DFT results

Calculations on RaAuSF (P4/nmm) with LDA+SOC (remark: doubtful: it includes the strain energy of another functional's geometry) yield a ΔEf of -1.93 eV/atom.
Calculations on Ru2RhAl (P2/m) with optB86b-vdW yield a ΔEf of -0.21 eV/atom.
Calculations on NbIrSi (P21/m) with r2SCAN yield a ΔEf of -0.88 eV/atom.
With RPA@r2SCAN, we obtain for Pb3SiO6 (R-3) a ΔEf of -1.53 eV/atom.
With r2SCAN, we obtain for Ir2CdGa (P4/mmm) a ΔEf of -0.18 eV/atom.
Calculations on Ba12PtAu6 (R-3) with r2SCAN yield a ΔEf of -0.62 eV/atom.
Calculations on Ca2Au2Bi (Cmmm) with r2SCAN+rVV10 yield a ΔEf of -0.84 eV/atom.
Calculations on GeSiON2 (Cm) with r2SCAN yield a ΔEf of -1.24 eV/atom.
With r2SCAN+SOC, we obtain for Ir3RhIn4 (I4/mmm) (remark: doubtful: it includes the strain energy of another functional's geometry) a ΔEf of -0.21 eV/atom.
With r2SCAN+U, we obtain for Fr2LiMnO4 (Cmc21) a ΔEf of -1.84 eV/atom.
With r2SCAN, we obtain for LaPdPb (P-62m) a ΔEf of -0.86 eV/atom.
Calculations on HoCo3B2 (P6/mmm) with PBEsol yield a ΔEf of -0.58 eV/atom.
With rMS-RPBEl, we obtain for BaCdOSe (P63mc) a ΔEf of -1.62 eV/atom.
With r2SCAN, we obtain for YGa6 (P4/nbm) a ΔEf of -0.34 eV/atom.
Calculations on NaLa2OsO6 (P21/c) with r2SCAN yield a ΔEf of -2.65 eV/atom.
Calculations on Cu4OF6 (P1) with r2SCAN yield a ΔEf of -1.60 eV/atom.
With r2SCAN+D3(BJ), we obtain for Ta3W3Li4 (Amm2) a ΔEf of 0.54 eV/atom.
With r2SCAN+rVV10, we obtain for KAuTe3 (C2/c) a ΔEf of -0.44 eV/atom.
Calculations on CrPtAl (P63/mmc) with MACE-MPA-0 (machine-learned potential) (remark: not the ground state) yield a ΔEf of -0.52 eV/atom.
Calculations on Tl2AcReO6 (C2/m) with r2SCAN yield a ΔEf of -1.99 eV/atom.
Calculations on Cd2MnI6 (P-31m) with r2SCAN+U+rVV10 yield a ΔEf of -0.75 eV/atom.
Calculations on Ca2PtGeP4 (P1) with r2SCAN yield a ΔEf of -0.89 eV/atom.
Calculations on Ba2Pd4GaAs3 (P-4m2) with r2SCAN yield a ΔEf of -0.81 eV/atom.
With r2SCAN+rVV10, we obtain for ZnFeAuSe3 (P1) a ΔEf of -0.40 eV/atom.